DFT results

intermetallic Co$_2$CuAl$_4$ (I4/mmm, no. 139) / DFT (PBEsol) (remark: doubtful) / elastic constant C$_{12}$: 66.60 GPa